Computed values

We ran PET-OMat-S (machine-learned potential) on Si3V2CN4 in R-3m and found that its unit cell volume (hexagonal axes, 30 atoms) is 272.4 Å³ and its volume per atom is 9.080 Å³.
When L12 TiCo3 in Pm-3m is calculated with SCAN (remark: doubtful), the unit-cell volume (Z = 1) is 46.55 Å³.
We ran MACE-MPA-0 (machine-learned potential) on Hg₃ZnSe₃Te in Pmm2, No. 25 and found that its unit cell volume is 245.3 Å³ and its number of atoms in the cell is 8.
We ran r²SCAN+U on Fr2Fe3F8 in C2/m and found that its unit cell volume (Z = 2) is 493.7 Å³.